{"formula": "HfIrSi", "sg": "#62", "xc": "PET-OMAD-S (machine-learned potential)", "volume of the unit cell [Å³]": 186.1, "number of formula units Z": 4, "volume per atom [Å³]": 15.51}
{"formula": "CaMg2Sb2", "sg": "P-3m1", "xc": "PBEsol+D3(BJ)-ATM", "volume of the unit cell [Å³]": 133.0, "number of formula units Z": 1}
{"formula": "PtSnO2", "sg": "#166", "xc": "PET-OMat-S (machine-learned potential)", "volume of the unit cell (hexagonal axes) [Å³]": 181.6, "number of formula units Z": 3}
{"formula": "Ba3NF3", "sg": "#11", "xc": "r2SCAN", "volume of the unit cell (14 atoms) [Å³]": 319.2}
{"formula": "BaSrCe2O6", "sg": "#146", "xc": "r2SCAN", "volume of the unit cell (hexagonal axes) [Å³]": 527.4, "number of formula units Z": 3}
{"formula": "ZnCoSe2", "sg": "#115", "xc": "r2SCAN", "volume of the unit cell [Å³]": 175.8, "number of formula units Z": 2}
{"formula": "Na2TaBiO6", "sg": "#146", "xc": "PBEsol", "volume of the unit cell (hexagonal axes) [Å³]": 373.6, "number of atoms in the cell": 30, "volume per atom [Å³]": 12.45}
{"formula": "Cd5Mg2Se2Te5", "sg": "#160", "xc": "r2SCAN", "volume of the unit cell (hexagonal axes, Z = 3) [Å³]": 1378}
{"formula": "NdCo2Ga5", "sg": "#71", "xc": "r2SCAN", "volume of the unit cell [Å³]": 263.4, "number of formula units Z": 2}
{"formula": "Ca2ScNbO6", "sg": "#25", "xc": "MACE-MPA-0 (machine-learned potential)", "volume of the unit cell [Å³]": 139.2, "number of formula units Z": 1}
{"formula": "WO3", "sg": "Pm-3m", "xc": "r2SCAN", "volume of the unit cell [Å³]": 55.20, "number of atoms in the cell": 4, "volume per atom [Å³]": 13.80}
{"formula": "zinc-blende SnGe", "xc": "rSCAN", "volume of the unit cell [Å³]": 229.4, "number of formula units Z": 4, "volume per atom [Å³]": 28.68}